DFT results

hafnium(IV) sulfide (R3̄m), niobium at the hafnium position, in the growth that favours it most by r2SCAN+rVV10 with HSE06 band edges -> formation energy at the VBM for charge state +1 -0.21 eV, formation energy at the VBM for charge state 0 0.74 eV, formation energy at the VBM for charge state -1 2.38 eV